Crystal  Symmetry  Theory  Result
Ru2Ni  P-3m1  PBE  volume of the unit cell 39.14 Å³; number of atoms in the cell 3
Hf2CuIr  Fm-3m  PET-OMat-S (machine-learned potential)  volume of the unit cell (16 atoms) 277.0 Å³
Ba2Si3Ge  Imm2  PET-OMat-S (machine-learned potential)  volume of the unit cell 318.1 Å³; number of formula units Z 2
orthorhombic antimony sulfide  -  r²SCAN+D3(BJ)  volume of the unit cell 489.5 Å³; number of formula units Z 4